| Compound | Method | Interfacial work of separation [J m⁻²] | Shortest film–substrate distance [Å] | Contact potential difference Φ(film) − Φ(substrate) [eV] |
|---|---|---|---|---|
| cubic Fe (110)/bcc Na (110) | r²SCAN+rVV10 | 1.61 | 2.80 | 2.19 |